Q: What does r2SCAN give for V3Te in Pm-3n, cubic?
A: The unit cell volume (Z = 2) is 116.7 Å³.

Q: What does OFR2 give for ordered In0.5Ga0.5S in Ima2, orthorhombic?
A: The conventional cell volume (16 atoms) is 372.2 Å³.

Task: estimate the r2SCAN result for TmFe4Al8 in I4/mmm, tetragonal.
Answer: volume of the unit cell 375.4 Å³ and number of atoms in the cell 26

Q: What does PBEsol give for Pb2HfNbO6 in Fm-3m, cubic?
A: The cell volume is 540.6 Å³ and the number of atoms in the cell is 40.

Task: estimate the PET-MAD-S 1.6 (machine-learned potential) result for AgIn3Sb3 in I4mm, tetragonal (remark: doubtful: it relaxed to a cell whose proportions differ from the given one's by over 8%).
Answer: volume of the conventional unit cell (Z = 2) 357.2 Å³

Task: estimate the r2SCAN result for Pr5C2Cl9 in P-1, triclinic.
Answer: unit cell volume 781.1 Å³ and number of atoms in the cell 32

Task: estimate the PET-OMat-S (machine-learned potential) result for WFe2B4 in Immm, orthorhombic.
Answer: cell volume 116.4 Å³ and number of formula units Z 2

Task: estimate the r²SCAN+rVV10 result for CuC4ONH7Cl in C2/m, monoclinic.
Answer: conventional cell volume 602.4 Å³ and number of atoms in the cell 60

Task: estimate the PET-OMat-S (machine-learned potential) result for HgZn3S2Se2 in Pmm2, orthorhombic.
Answer: unit cell volume 187.6 Å³ and number of formula units Z 1

Q: What does r2SCAN give for Mo3Ge4Si2 in C222, orthorhombic?
A: The cell volume (18 atoms) is 260.1 Å³ and the volume per atom is 14.45 Å³.

Q: What does r²SCAN+rVV10 give for Ni2ZrS4 in P2/m, monoclinic?
A: The cell volume (Z = 1) is 120.9 Å³ and the volume per atom is 17.27 Å³.

Q: What does PBE give for GaInAs2 in C2/m?
A: The volume of the unit cell is 173.2 Å³ and the number of atoms in the cell is 8.